{"compound": "w-AlN", "method": "DFT (PBEsol)", "unit cell volume [Å³]": 41.84, "number of formula units Z": 2}